BaSrAg2As2 (P-3m1), holes
functional: HSE06 with spin–orbit coupling
maximum power factor divided by relaxation time at 300 K with a Seebeck coefficient magnitude of at least 100 μV/K: 2.9 ×10¹⁰ W/(m K² s)

Ag2Ga2SeS3 (C2), electrons
functional: HSE06 with spin–orbit coupling
maximum power factor per unit relaxation time (PF/τ) at 300 K: 1.7 ×10¹⁰ W/(m K² s)
maximum power factor per unit relaxation time (PF/τ) at 600 K: 4.6 ×10¹⁰ W/(m K² s)
maximum power factor per unit relaxation time (PF/τ) at 900 K: 8.2 ×10¹⁰ W/(m K² s)